First-principles data

formula	symmetry	theory	unit cell volume (Z = 2) [Å³]	volume per atom [Å³]
C8H2Cl5N	No. 11	r²SCAN+rVV10	498.9	15.59